crystal & space group & case & functional & remark & result \\
\hline
Y4Pt3Zn & Imm2 & - & r2SCAN meta-GGA & - & ε″ (interband, 0.5 eV) 95; ε″ (interband, 0.75 eV) 73; ε″ (interband, 1 eV) 46; ε″ (interband, 1.25 eV) 34; ε″ (interband, 1.5 eV) 21; ε″ (interband, 2 eV) 9.8 \\
Ta$_2$Nb$_4$Si$_3$C$_3$ & C2/c, No. 15 & - & r2SCAN meta-GGA & - & E$_{form}$ -0.60 eV atom⁻¹ \\
YbTaO4 & C2/c & - & r2SCAN meta-GGA & - & width of the fully spin-polarized energy window below the VBM 0.28 eV; opposite-spin conduction band edge above the CBM 3.43 eV \\
Au$_2$O$_3$(100)/CaF$_2$(111) stack & - & - & r2SCAN+rVV10 with HSE06 band edges & - & valence band lineup (Au$_2$O$_3$ measured from CaF$_2$) 2.74 eV; conduction band lineup (Au$_2$O$_3$ measured from CaF$_2$) -4.25 eV \\
AuCu on top of a-ZrO$_2$ & - & - & r2SCAN with HSE06 band edges & a learned potential made the glass; doubtful & barrier height Φ$_{Bp}$ 3.47 eV \\
CsSiSe$_3$ & P-1, No. 2 & - & r2SCAN meta-GGA & doubtful & directional harmonic mean hole mass ⟨1/m$_h$*⟩⁻¹ 2.430 m_0 \\
Sr$_7$Mn$_7$O$_{20}$ & P2/m, No. 10 & - & r2SCAN+U shifted to the HSE06 gap & - & calculated optical absorption onset relative to E$_g$ 0.21 eV; energy at which direct absorption first reaches 10 per micrometre 2.09 eV; maximum theoretical PV efficiency for a 0.5-micrometer-thick absorber (direct absorption only) 19.6 % \\
TaW$_2$Ga & P4/mmm, No. 123 & - & DFT (PBEsol) & - & ⟨ρλ⟩ (orientational average) 10.66 10⁻¹⁶ Ω m²; basal-plane ρλ 14.77 10⁻¹⁶ Ω m²; ρ$_{0λ}$ along c 6.847 10⁻¹⁶ Ω m²; Hill-averaged Poisson ratio 0.317; longitudinal wave velocity of the polycrystalline aggregate 4.817 km/s; polycrystalline transverse sound velocity 2.494 km/s \\
LaPdGa2Ge & Imm2 & - & r2SCAN meta-GGA & - & electronic density of states near the Fermi level (within about 0.4 eV) 0.251 states/eV per atom \\
monoclinic ZrO$_2$ & P2$_1$/c, No. 14 & complex formed by Y at the Zr position and the F interstitial (Y$_\text{Zr}$–F$_\text{i}$) & HSE06 hybrid DFT & Y_Zr–F_i can rearrange into a lower defect; F_i can rearrange into a lower defect & pairing energy (positive = bound) for Y$_\text{Zr}^{-1}$ + F$_\text{i}^{-1}$ -> (Y$_\text{Zr}$–F$_\text{i}$)$^{-2}$ 0.20 eV \\
La3Ir2Zn3 & Cmcm & - & r2SCAN meta-GGA & - & per-atom electron population of the occupied Zn(3d) states 9.9; occupied Zn 3d band centre relative to E$_F$ -7.26 eV \\
Y$_2$B$_3$C$_2$(110) surface & Cmmm, No. 65 & top layer Y, then B & r2SCAN meta-GGA & - & isotropic surface stress f (tensile positive) 0.8 N/m \\
SiSe$_2$ & P2$_1$/c, No. 14 & at 300 K & r2SCAN+rVV10 & - & frequency at 50% cumulative lattice thermal conductivity for 100 nm grains 43 cm⁻¹; frequency at 90% cumulative lattice thermal conductivity for 100 nm grains 160 cm⁻¹ \\
CdAl4As4Se & R3m & (01-120) surface, ending in Se over CdAl4As4, from the bulk band edges & r2SCAN meta-GGA & - & surface ionization energy 5.73 eV \\
AcH2 & Fm-3m & - & r2SCAN meta-GGA & - & reflectivity at 450 nm 41 %; reflectivity at 550 nm 46 %; reflectivity at 633 nm 25 %; reflectivity at 650 nm 22 % \\
Hg2PoTe & P4/mmm & +3% uniaxial strain along [110] & PET-MAD-S 1.6 (machine-learned potential) & - & frequency of the lowest Γ-point optical mode (negative values denote imaginary frequencies) 20.38 cm⁻¹ \\
Ge$_2$As$_2$Se$_5$ & P-3m1, No. 164 & - & r2SCAN+rVV10 & - & vertical distance between the top and bottom atoms of a layer 12.92 Å; relaxation strain of the exfoliated layer -0.2 %; bulk layer spacing d 15.82 Å; minimum interlayer atom–atom distance 3.66 Å \\
Ba$_3$TiO$_5$ & I4/mcm, No. 140 & holes & r2SCAN + SOC & - & S (600 K, doping 1e+18 cm⁻³) 799 uV/K; S (600 K, doping 1e+19 cm⁻³) 601 uV/K; S (600 K, doping 1e+20 cm⁻³) 403 uV/K; S (600 K, doping 1e+21 cm⁻³) 204 uV/K \\
BaIn$_2$Te$_2$Se$_2$ & Cccm, No. 66 & - & r2SCAN+rVV10 & - & electric field gradient (EFG) V$_{zz}$ at barium nuclei 3.86 ×10²¹ V/m²; electric field gradient asymmetry η at the barium nucleus 0.26; Ba NQCC (absolute value) 22.0 MHz; max. NQR freq. (Ba) 11.1 MHz; electric field gradient (EFG) V$_{zz}$ at indium nuclei -5.17 ×10²¹ V/m²; electric field gradient asymmetry η at the indium nucleus 0.29 \\
zircon-type ScVO4 & I41/amd & -2.4% uniaxial strain along [001] & vdW-DF3-opt2 & - & E$_{strained}$ − E$_{unstrained}$ 5.560 meV per atom; uniaxial stress σ (positive in tension) -6.385 GPa \\
In$_2$ICl & I-4m2, No. 119 & - & r2SCAN+rVV10 & - & atomic volume 32.4 Å^3/atom \\
C$_4$H$_8$Cl$_2$O$_2$Sn & P2$_1$/c, No. 14 & - & r2SCAN+rVV10 & - & b-axis hole mass m$_h$,b 2.8 m_0; effective hole mass along a direction tilted 14° from the normal to the b–c plane 6.5 m_0; effective mass of holes at 14° to the c-axis 15 m_0 \\
C$_8$H$_{10}$F$_2$N$_6$O$_3$ & P-1, No. 2 & - & r2SCAN+rVV10 & - & energy above hull (E$_{hull}$) 174 meV per atom; cohesive energy 4.78 eV atom⁻¹; density 1.81 g/cc \\
LaYCu$_2$ & Amm2, No. 38 & - & r2SCAN meta-GGA & - & reflection dip wavelength λ$_{dip}$ 400 nm; reflectance at the dip minimum 38 % \\